r2SCAN+rVV10 with HSE06 band edges gives YCuS2(100) with an InGaSb2(001) [zincblende (100)] overlayer a band offset VBM(film) − VBM(substrate) of 1.83 eV and a band offset CBM(film) − CBM(substrate) of -0.710 eV. r2SCAN+rVV10 with HSE06 band edges gives rhombohedral BaTiO3(11-20) with a K3P(10-10) overlayer a band offset VBM(film) − VBM(substrate) of 3.08 eV and a band offset CBM(film) − CBM(substrate) of 0.289 eV. r2SCAN+rVV10 with HSE06 band edges predicts that AgAlSe2(110) with a Ba2MgWO6(110) overlayer has a band offset VBM(film) − VBM(substrate) of -1.95 eV and a band offset CBM(film) − CBM(substrate) of 0.0289 eV. r2SCAN+rVV10 with HSE06 band edges predicts that RbErO2(10-14) with a Sb2Te3(0001) overlayer (remark: 4f levels left out) has a band offset VBM(film) − VBM(substrate) of 0.777 eV and a band offset CBM(film) − CBM(substrate) of -4.10 eV. r2SCAN+rVV10 with HSE06 band edges gives Cu2ZnSiS4(010) with a LaCuO2(01-12) overlayer a band offset VBM(film) − VBM(substrate) of -0.70 eV and a band offset CBM(film) − CBM(substrate) of 0.41 eV. r2SCAN+rVV10 with HSE06 band edges predicts that ZnPtF6(01-12) with an AgScO2(0001) overlayer has a band offset VBM(film) − VBM(substrate) of 2.95 eV and a band offset CBM(film) − CBM(substrate) of 2.21 eV. r2SCAN+rVV10 with HSE06 band edges predicts that F-43m BP(110) on R-3m NaN3(01-12) has a band offset VBM(film) − VBM(substrate) of 2.17 eV and a band offset CBM(film) − CBM(substrate) of -1.11 eV. r2SCAN+rVV10 with HSE06 band edges gives CuGaSe2(110) with a PbTi3O7(100) overlayer a band offset VBM(film) − VBM(substrate) of -1.27 eV and a band offset CBM(film) − CBM(substrate) of 0.65 eV. r2SCAN+rVV10 with HSE06 band edges gives cubic SrZrO3(100) with a CuSbS2(001) overlayer a band offset VBM(film) − VBM(substrate) of 1.13 eV and a band offset CBM(film) − CBM(substrate) of -2.08 eV. HSE06 predicts that P-4m2 InGaP2(100) [zincblende (110)] on F-43m ZnSe(110) (remark: not checked against measurements) has a band offset VBM(film) − VBM(substrate) of 0.61 eV and a band offset CBM(film) − CBM(substrate) of 0.06 eV. r2SCAN+rVV10 with HSE06 band edges predicts that Sm2O2S(01-11) with a Nd2O2Te(102) overlayer (remark: 4f levels left out) has a band offset VBM(film) − VBM(substrate) of 1.83 eV and a band offset CBM(film) − CBM(substrate) of 0.07 eV. r2SCAN+rVV10 with HSE06 band edges predicts that tetragonal ZrO2(001) with a ZnGa2O4(100) overlayer has a band offset VBM(film) − VBM(substrate) of -0.109 eV and a band offset CBM(film) − CBM(substrate) of -1.38 eV. r2SCAN+rVV10 with HSE06 band edges gives TiO2(112) [I4_1/amd] with a trigonal Si3N4(10-10) overlayer a band offset VBM(film) − VBM(substrate) of 1.78 eV and a band offset CBM(film) − CBM(substrate) of 4.33 eV. r2SCAN+rVV10 with HSE06 band edges gives I-43d Bi4Si3O12(110) on Pnma LaYO3(100) a band offset VBM(film) − VBM(substrate) of 0.0882 eV and a band offset CBM(film) − CBM(substrate) of -1.43 eV. r2SCAN+rVV10 with HSE06 band edges gives Li2Te(110) with a tetragonal ZrO2(100) overlayer a band offset VBM(film) − VBM(substrate) of -3.07 eV and a band offset CBM(film) − CBM(substrate) of -0.30 eV. r2SCAN+rVV10 with HSE06 band edges predicts that Cs2O(0001) with a tetragonal ZrO2(101) overlayer has a band offset VBM(film) − VBM(substrate) of -4.85 eV and a band offset CBM(film) − CBM(substrate) of -1.43 eV. r2SCAN+rVV10 with HSE06 band edges gives BeS(100) with a rhombohedral Ga2O3(10-11) overlayer, fit 2 a band offset VBM(film) − VBM(substrate) of -2.90 eV and a band offset CBM(film) − CBM(substrate) of -2.34 eV. r2SCAN+rVV10 gives ZnSnP2(100) with a MgGeP2(001) overlayer (remark: not checked against measurements) a band offset VBM(film) − VBM(substrate) of -0.29 eV and a band offset CBM(film) − CBM(substrate) of 0.10 eV. r2SCAN+rVV10 with HSE06 band edges gives Bi2Te2Se(0001) with a tetragonal ZrO2(101) overlayer a band offset VBM(film) − VBM(substrate) of -2.60 eV. r2SCAN+rVV10 with HSE06 band edges gives RbYS2(10-14) with a Ca2SiO4(010) overlayer a band offset VBM(film) − VBM(substrate) of -1.78 eV and a band offset CBM(film) − CBM(substrate) of 0.930 eV. r2SCAN+rVV10 with HSE06 band edges predicts that hexagonal MoS2(0001) with an Al5C3N(0001) overlayer has a band offset VBM(film) − VBM(substrate) of 0.54 eV and a band offset CBM(film) − CBM(substrate) of 1.39 eV. r2SCAN+rVV10 with HSE06 band edges predicts that Fm-3m LiI(110) on Immm CsS(101), fit 2 has a band offset VBM(film) − VBM(substrate) of -0.444 eV and a band offset CBM(film) − CBM(substrate) of 1.82 eV. r2SCAN+rVV10 with HSE06 band edges gives LiBr(100) with a KF(100) overlayer, fit 2 a band offset VBM(film) − VBM(substrate) of -2.00 eV and a band offset CBM(film) − CBM(substrate) of 0.269 eV. r2SCAN+rVV10 with HSE06 band edges gives Li2O(111) with an AlN(0001)A overlayer, fit 2 a band offset VBM(film) − VBM(substrate) of 1.15 eV and a band offset CBM(film) − CBM(substrate) of 0.129 eV.